Computed values

compound, space group, method, net magnetization [μB per atom]
Hf5Mn4Ni, P4/mmm, r2SCAN, 0.00